DFT results

r2SCAN+U+rVV10 gives Cs2AgMoCl6 (R3) a volumetric mass density of 3.99 g/cm³ and a formation energy with respect to competing phases of 26 meV/atom.

r2SCAN predicts that CoNaS2 (Fd-3m) has a magnetization M of 0.00 μB/atom.